- Sn4Se3S in Cm: PET-OMat-S (machine-learned potential) unit cell volume (16 atoms) 558.2 Å³
- Si2SnGe in P-4m2: WC unit cell volume 96.41 Å³, number of atoms in the cell 4, volume per atom 24.10 Å³
- V4Pd3Pt in Fmm2: SOGGA unit cell volume 433.8 Å³, number of atoms in the cell 32, volume per atom 13.56 Å³
- Hf3NiCo2 in P-3m1: PBEsol unit cell volume (Z = 2) 183.2 Å³, volume per atom 15.27 Å³
- NaAc2FeS6 in Fm-3m: PBEsol unit cell volume 823.5 Å³, number of formula units Z 4
- ZrVC in P21/m: r2SCAN+SOC unit cell volume (Z = 2) 85.74 Å³
- CeRhAs in Pnma: vdW-DF3-opt2 unit cell volume 237.2 Å³, number of formula units Z 4
- MoCoNi2 in P4/mmm: PBEsol unit cell volume 45.66 Å³, number of formula units Z 1, volume per atom 11.41 Å³
- Sr2LuSbO6 in C2/m: PBEsol unit cell volume 274.2 Å³, number of formula units Z 2
- Rb2Ba2V3F12 in R-3m: r2SCAN+U unit cell volume (hexagonal axes, 57 atoms) 840.8 Å³
- RbSnBi in P6_3mc: r2SCAN+rVV10 unit cell volume (6 atoms) 240.5 Å³
- NaMnFeO4 in P-1: r2SCAN+U unit cell volume (Z = 2) 165.3 Å³, volume per atom 11.81 Å³